DFT results

magnesium boronitride [No. 123] by r2SCAN+rVV10 -> unit cell volume (7 atoms) 74.20 Å³, volume per atom 10.60 Å³
IrAlF6 [No. 148] by DFT (r2SCAN) -> unit-cell volume (hexagonal axes) 271.1 Å³, number of formula units Z 3
CaMg5Se6 [No. 157] by DFT (r2SCAN) -> unit-cell volume 330.1 Å³, number of atoms in the cell 12
Mg2GaSbN4 [No. 121] by DFT (r2SCAN) -> unit cell volume (16 atoms) 205.0 Å³, volume per atom 12.81 Å³